Simulation summary

Q: What does r²SCAN give for Ti2V2C3 (C2/m)?
A: The shortest distance from C to its first shell of neighbours is 2.004 Å and the longest distance from C to its first shell of neighbours is 2.181 Å.